1. LiH2AsO4 (space group Pna21): r²SCAN electron polaron coupling constant α 2.41, polaronic binding energy of a conduction electron 200 meV, electron effective mass including polaronic renormalisation 0.95 mₑ, mean LO phonon frequency ωLO 80 meV